- CaCsInSe3 [Cmcm, #63]: r2SCAN+rVV10 volume of the conventional unit cell 780.5 Å³, number of atoms in the cell 24, volume per atom 32.52 Å³
- rubidium azide (RbN3) [R-3m, #166]: WC unit cell volume (hexagonal axes) 284.5 Å³, number of atoms in the cell 12
- A15 Nb3Al [Pm-3n]: r2SCAN unit-cell volume (8 atoms) 139.0 Å³
- Cu4InZr [F-43m, #216]: r2SCAN unit-cell volume 350.2 Å³, number of formula units Z 4
- SiO [P4/nmm]: r2SCAN+rVV10 volume of the unit cell (Z = 2) 42.64 Å³
- IrCu2Al [P4/mmm]: MACE-MPA-0 (machine-learned potential) conventional cell volume (Z = 1) 52.01 Å³, volume per atom 13.00 Å³
- Ca2I6Sr [C2/m, #12]: r2SCAN+rVV10 unit cell volume (18 atoms) 758.7 Å³, volume per atom 42.15 Å³
- CdMgSSe2TeZn2 [Pm, #6]: PET-MAD-S 1.6+D3(BJ) (machine-learned potential) volume of the conventional unit cell 201.7 Å³, number of formula units Z 1
- As4Mg3Pd3 [P-43m, #215]: PET-OMat-S (machine-learned potential) conventional cell volume 215.3 Å³, number of atoms in the cell 10
- Sr3MgNi14 [R3m]: PBE unit cell volume (hexagonal axes, 54 atoms) 789.5 Å³, volume per atom 14.62 Å³
- Ge2Nb3SiTi3 [P-62m, #189]: HSE06 volume of the unit cell (Z = 1) 144.3 Å³
- As2CePd2 [I4/mmm, #139]: r2SCAN cell volume (10 atoms) 192.6 Å³